Calculated properties

| Compound | Space group | Theory | Result |
|---|---|---|---|
| cubic Nb6PtSn | #200 | GGA-PBEsol | conventional cell volume 140.0 Å³; number of formula units Z 1 |
| In4SSe | C2/m | r2SCAN+SOC | conventional cell volume (12 atoms) 317.7 Å³ |
| trigonal ScTlGeBr6 | #149 | GGA-PBEsol | conventional cell volume 298.3 Å³; number of atoms in the cell 9 |
| Sc2TiN3 | I4/mmm | r²SCAN | conventional cell volume (Z = 2) 127.9 Å³; volume per atom 10.66 Å³ |
| CoGa2 | P4/mmm | GGA-PBEsol | conventional cell volume (Z = 1) 43.46 Å³; volume per atom 14.49 Å³ |
| orthorhombic ordered Hf0.5Zr0.5SiO4 | #21 | DFT-LDA | conventional cell volume (24 atoms) 266.3 Å³ |
| tetragonal WMo2Ni2 | #107 | PET-MAD-S 1.6 (machine-learned potential) | conventional cell volume (Z = 2) 136.5 Å³ |
| BaAl2Sn2 | P4/nmm | r²SCAN | conventional cell volume 276.1 Å³; number of atoms in the cell 10 |
| monoclinic nickel titanate | #5 | r2SCAN+U | conventional cell volume 216.6 Å³; number of atoms in the cell 20; volume per atom 10.83 Å³ |
| PbCaZr2O6 | I-42m | GGA-PBE | conventional cell volume 277.9 Å³; number of formula units Z 2 |
| tetragonal CsMgSb | #129 | DFT-LDA | conventional cell volume (Z = 2) 200.4 Å³ |
| Mg2Pt2ZnIn | P-4m2 | MS-PBEl | conventional cell volume 119.4 Å³; number of atoms in the cell 6 |
| Ge2Sc3SbSe4Te4 | C222 | PET-OMat-S (machine-learned potential) | conventional cell volume 776.7 Å³; number of atoms in the cell 28 |
| Fe2Zn3 | I4/mmm | r²SCAN | conventional cell volume 128.5 Å³; number of atoms in the cell 10; volume per atom 12.85 Å³ |
| hexagonal NaSnN | #186 | r2SCAN+rVV10 | conventional cell volume (6 atoms) 103.1 Å³; volume per atom 17.18 Å³ |
| cubic Gd4Si3O12 | #220 | HSE | conventional cell volume (76 atoms) 1034 Å³ |
| orthorhombic RbCeAuS3 | #63 | r2SCAN+rVV10 | conventional cell volume 616.6 Å³; number of atoms in the cell 24 |
| tetragonal MgBeSn2P4 | #82 | r2SCAN+rVV10 | conventional cell volume 354.1 Å³; number of atoms in the cell 16 |
| Cd5Be2STe6 | Cm | GGA-PBEsol | conventional cell volume 809.0 Å³; number of formula units Z 2 |
| tetragonal PtPd3Si4 | #99 | GGA-PBE | conventional cell volume (Z = 1) 116.5 Å³ |
| tetragonal Cu3Sc3SiSe8 | #81 | GGA-PBEsol | conventional cell volume 358.9 Å³; number of formula units Z 1 |
| CsCl-type ScCu | - | SevenNet-0 (machine-learned potential) | conventional cell volume (Z = 1) 34.49 Å³ |
| tetragonal W5V2 | #139 | r²SCAN | conventional cell volume 213.1 Å³; number of formula units Z 2; volume per atom 15.22 Å³ |
| monoclinic ordered Ge0.875Si0.125 | #8 | vdW-DF3-opt1 | conventional cell volume 359.9 Å³; number of atoms in the cell 16 |